Calculated properties

* Pb2O3 (P21/c), at 4 GPa: r²SCAN distance from Pb to its farthest first-shell neighbor 2.942 Å, ΔV/V_0 -4.357 %